compound, functional, valence-band offset (BiAl₀.₇₅Y₀.₂₅O₃ minus SrSn₀.₅Ti₀.₅O₃) [eV], calculated energy gap of BiAl₀.₇₅Y₀.₂₅O₃ [eV], calculated energy gap of SrSn₀.₅Ti₀.₅O₃ [eV]
BiAl₀.₇₅Y₀.₂₅O₃/SrSn₀.₅Ti₀.₅O₃ (substrate: SrTiO₃(001)), a dielectric-dependent hybrid + SOC, 1.064, 3.207, 5.305